First-principles data

monoclinic KGdGeS$_4$ (P2$_1$, monoclinic), (10$\bar{4}$)-oriented surface, terminated by K (out of K$_2$Gd$_2$), with S, half a plane of K$_2$Gd$_2$, Ge, 3 S, S, 3 S, Ge, KGd$_2$ (out of K$_2$Gd$_2$) and Ge beneath / r2SCAN+rVV10 / surface LUMO depth below the bulk conduction band minimum: 0.26 eV / directionally averaged tensile surface stress: -0.1 N/m
Ca7NbSi2N9 (P21/m), (010) surface, ending in Ca over 2 Ca / DFT-r2SCAN / surface LUMO depth below the bulk conduction band minimum: 0.75 eV / directionally averaged tensile surface stress: 0.8 N/m